Simulation summary

crystal & symmetry & functional & remark & result \\
\hline
NaNb$_6$Te$_6$Se$_2$ & P-3, No. 147 & r2SCAN+rVV10 & - & total spin moment per formula unit 0.00 μB \\
NbV$_3$Cr$_2$Co$_2$ & I4mm, No. 107 & r2SCAN+rVV10 & doubtful; another spin order may be lower & magnetic moment per formula unit 2.29 μB \\
K2Cu(CO3)2 & Fdd2 & r2SCAN+U & - & total spin moment 1.00 μB/formula unit \\
NiFe & P-6m2, No. 187 & DFT-r2SCAN & - & net moment 3.42 μB per formula unit \\
RaVF6 & R-3m & revM06 & - & total magnetic moment 1.00 μB per formula unit \\
Pd$_8$CoCuIn$_6$ & I4/mmm, No. 139 & SOGGA & another spin order may be lower & magnetic moment 1.77 μB/formula unit \\
VTiTaO6 & P42nm & r2SCAN+rVV10 & other calculations of this phase find no net moment & magnetic moment 2.00 μB per formula unit \\
Y$_2$NiGe & P2$_1$/m, No. 11 & DFT-r2SCAN & - & total spin moment 0.00 μB/formula unit \\
MnGe$_4$ & Fmmm, No. 69 & DFT-r2SCAN & - & net moment per formula unit 0.00 μB \\
Sc$_5$CAs$_3$ & P6$_3$/mcm, No. 193 & DFT-r2SCAN & the magnetic order is undecided & net magnetic moment 0.44 μB/formula unit \\
Ag$_3$CrF$_6$ & C2/c, No. 15 & DFT-r2SCAN & the magnetic order is undecided & total spin moment 3.0 μB per formula unit \\
Hf$_3$TeBr$_7$ & Cm, No. 8 & r2SCAN+rVV10 & - & total spin moment per formula unit 0.00 μB \\